Calculated properties

With r2SCAN meta-GGA, we obtain for ZnPdCa (space group C2/m, no. 12) a mean Ca Bader volume of 14.1 Å³, a mean Pd Bader volume of 26.6 Å³ and a mean Zn Bader volume of 19.8 Å³. Calculations on La12Ni6Te (space group Im-3) with r2SCAN meta-GGA yield an imaginary dielectric function ε2 (interband only) at 3 eV of 12 and an imaginary dielectric function ε2 (interband only) at 5 eV of 5.4. With r2SCAN meta-GGA, we obtain for AlCaBaF7 (space group P2/c, no. 13) (300 K) a phonon thermal conductivity in the a direction inside one 100 nm grain of 1.4 W m-1 K-1, an intragranular κ_lat along the b axis (grain size 100 nm) of 1.3 W m-1 K-1 and a lattice thermal conductivity along the c axis within a single 100 nm grain of 1.2 W m-1 K-1. With r2SCAN + SOC, we obtain for C6H6N4 (space group P21/c, no. 14) a SOC-induced valence-band spin splitting of 0.00 meV, a VB spin-splitting coefficient α of 0.00 eV Å, a magnitude of the conduction-band spin splitting of 0.00 meV and a spin-splitting coefficient α for conduction electrons of 0.00 eV Å. With r2SCAN meta-GGA, we obtain for AlGaCr (space group P42/mmc, no. 131) a ⟨ε2^inter⟩ (800–2500 nm) of 8.0. With r2SCAN+rVV10, we obtain for Cs2KNaTe2 (space group Ibam) a principal component of the electric field gradient at the tellurium site of 5.01 ×10²¹ V/m² and a quadrupole asymmetry parameter for tellurium of 0.64. Calculations on non-crystalline tungsten-silicon (64 at.% W and 36 at.% Si) with r2SCAN meta-GGA (remark: a learned potential made the glass; this method failed its lab check) yield a thermal conductivity at 600 K of 8.52 W m-1 K-1. Calculations on NiVAs (space group Pnma, no. 62) with r2SCAN+rVV10 yield a modulus of rigidity of 80 GPa and a Young's modulus of 205 GPa. Calculations on the (11-20) surface of Hf2PbC (space group P63/mmc) (6.7 Å film) with rev-vdW-DF2 yield a near-Fermi-level density of states (DOS, window half-width ≈ 0.2 eV) of 0.610 states/eV per atom. Calculations on a magnesium monovacancy (V_{Mg}) in Mg4TeSe2S (space group P-4m2, no. 115) (2g site at (0, 0.5, 0.15)) with HSE06 hybrid DFT yield a (1-/2-) level relative to the valence band maximum of 1.69 eV and a (1-/2-) level's depth below the conduction band minimum of 1.17 eV. Calculations on Zn2Cu2Ba3P4 (space group P-3m1, no. 164) with r2SCAN meta-GGA yield a resistivity–mean free path product along the worst axis of 675 ×10⁻¹⁶ Ω m². With r2SCAN+U, we obtain for FeLiAs2O7 (space group C2, no. 5) a mean Li on-site force constant of 37 N/m, a mean Fe on-site force constant of 258 N/m, a mean As on-site force constant of 761 N/m and a mean O on-site force constant of 279 N/m. Calculations on KZrF5 (space group Immm) (-0.5% biaxial strain in the (001) plane) with r2SCAN meta-GGA yield a largest Zr–ligand distance in the first coordination shell of 2.083 Å and an εzz (z normal to the (001) plane) of 0.033 %. Calculations on SnSr2S5 (space group P21212, no. 18) with r2SCAN meta-GGA yield an energy above hull (E_hull) of 0.0 meV atom⁻¹, a cohesion energy of 4.16 eV atom⁻¹, a calculated density of 3.90 g/cm³ and an energy of formation including the spin-orbit interaction of -1.458 eV atom⁻¹. In the lab, SnSr2S5 (orthorhombic) shows a density of 3.88 g/cm³ (directly measured, not X-ray). Calculations on GeSe2 (space group P21/c, no. 14) with r2SCAN+rVV10 yield a center-to-center distance between adjacent layers in the bulk of 5.92 Å and a shortest interlayer contact of 3.55 Å. With r2SCAN + SOC, we obtain for As2Se2S (space group C2/m, no. 12) (remark: The undoped crystal's own electrons and holes change the coefficient by 10 μV/K or more up to 10¹⁸ per cm³ at 600 K and up to 10¹⁹ at 900 K, and the second set's often at heavier doping and lower temperature too. Those values, of which some even have their sign reversed, hang on the gap, and on giving electrons and holes the same relaxation time. r2SCAN usually makes a gap too narrow. HSE06 gives these bands a gap of 1.08 eV) an intrinsic electrical conductivity divided by the relaxation time at 600 K of 0.0063 ×10¹⁸ per Ω m s and an intrinsic electrical conductivity divided by the relaxation time at 900 K of 0.14 ×10¹⁸ per Ω m s.